Calculated properties

Formula & Symmetry & System & Method & Remark & Result \\
\hline
orthorhombic BaGaF5 & P212121 & electron self-trapping & DFT-r2SCAN & - & energy gain of the trapped state over the delocalized state 1.27 eV; level depth from the CBM (E_CBM − E) 4.01 eV; structural distortion energy ΔE_dist 2.74 eV; hopping activation energy E_a 0.74 eV \\
monoclinic bismuth diselenide (BiSe2) & C2/m & self-localized hole & r²SCAN+rVV10 & no self-trapped carrier was found & energy gain of the trapped state over the delocalized state 0.00 eV \\
ThOSe & P4/nmm & self-trapped electron & DFT-r2SCAN & no self-trapped carrier was found & energy gain of the trapped state over the delocalized state 0.00 eV \\
orthorhombic potassium calcium fluoride (KCaF3) & Pnma & electron self-trapping & DFT-r2SCAN & - & energy gain of the trapped state over the delocalized state 0.39 eV; level depth from the CBM (E_CBM − E) 2.51 eV; structural distortion energy ΔE_dist 2.12 eV \\
orthorhombic Ge4Se9 & Pca21 & electron self-trapping & r²SCAN+rVV10 & no self-trapped carrier was found & energy gain of the trapped state over the delocalized state 0.00 eV \\
beta-dicalcium silicate & P21/c & self-localized hole & DFT-r2SCAN & - & energy gain of the trapped state over the delocalized state 1.17 eV; level energy relative to the VBM (E − E_VBM) 2.79 eV; structural distortion energy ΔE_dist 1.62 eV \\